Sc3Ru2PtGa3 intermetallic (P-62m, #189) by DFT-r2SCAN → conventional cell volume (Z = 1) 151.8 Å³
Sc2FeSn4Ge2 (I4/mmm) by MACE-MPA-0 (machine-learned potential) → conventional cell volume 390.7 Å³, number of formula units Z 2